MgO (space group Fm-3m), -3.6% biaxial strain in the (111) plane, other dimensions held by DFT (PBEsol) -> avg. NN distance r<sub>NN</sub> 2.058 Å, shortest O nearest-neighbour distance 2.058 Å, longest O–neighbour distance in the first coordination sphere 2.058 Å
ordered Sc<sub>0.5</sub>Al<sub>0.5</sub>N (space group P-4m2), (100)-plane biaxial strain: +1.5%, cell clamped out of plane by DFT-LDA -> average electron effective mass 0.64 m_e
KSb<sub>2</sub>Sn<sub>2</sub> (space group R-3m) by r2SCAN+rVV10 -> volume per atom 33.2 Å³/atom
Sb2Te3 (space group R-3m), sheet, 3 layers by CHGNet 0.3.0+D3(BJ) (machine-learned potential) -> cleavage energy 0.38 J m-2
ordered Hf<sub>0.5</sub>Ti<sub>0.5</sub>N (space group R3m) by DFT (PBEsol) -> lowest zone-centre optic mode frequency (negative when imaginary) 139.5 cm^-1, e-ph resistivity at 300 K (I ∥ ab) 22.13 μΩ·cm, phonon resistivity ρ<sub>ph</sub> parallel to c at T = 300 K 24.04 μΩ·cm, λ<sub>ep</sub> 0.455, mean free path of electrons at 300 K 5.896 nm
MgZn2Cl6 (space group I212121) by HSE06 hybrid DFT -> computed band gap 5.77 eV
α-H<sub>2</sub>LiN, strained +2.25% in shear between [001] and [110] by DFT-LDA (remark: doubtful) -> hole effective mass (harmonic mean over directions) 4.243 m_e
Ba<sub>2</sub>Cu<sub>4</sub>La<sub>2</sub>O<sub>9</sub> (space group P4mm) by r2SCAN meta-GGA -> E<sub>hull</sub> (compound itself excluded from the hull) 43 meV/atom, Fermi-level density of states 0.03 per eV per atom